Simulation summary

| formula | symmetry | system | method | heat of formation [eV/atom] | measured |
|---|---|---|---|---|---|
| LaMo₃N₅ | Pbcm, No. 57 | spin-paired calculation | r²SCAN | -0.93 | - |
| CuSiAsS | R3m | - | r²SCAN | -0.36 | - |
| Y₂CuSn | P4/mmm, No. 123 | - | HSE | -0.51 | - |
| Ta₅Fe₃ | P6₃/mcm, No. 193 | - | r²SCAN | 0.09 | - |
| CsRbSbF₅ | Amm2, No. 38 | - | r²SCAN | -2.83 | - |
| ZnSc₆S₄ | C2/m, No. 12 | - | r²SCAN | -1.55 | - |
| zinc-blende beryllium sulfide | - | - | HSEsol | -1.23 | formation enthalpy = -238 kJ/mol (298 K) |
| Cr₃Te₂Se₂ | C2/m, No. 12 | - | HSE | -0.67 | - |
| Rb₃LaPm₂Te₆ | C2/m, No. 12 | - | r²SCAN+rVV10 | -1.69 | - |
| C20H14I2N4O2 | P-1 | - | r²SCAN+rVV10 | 0.07 | - |
| TlNpSnCl6 | P-31c | - | r²SCAN+rVV10 | -1.72 | - |
| ordered CuSi₀.₅Ge₀.₅AsS | R3m, No. 160 | SL with (m, n) = (1, 1) | r²SCAN | -0.32 | - |